DFT results

| Crystal | Symmetry | Theory | Unit-cell volume (Z = 1) [Å³] |
|---|---|---|---|
| hexagonal La₂AgSi₃ | P-6m2, #187 | r2SCAN meta-GGA | 136.8 |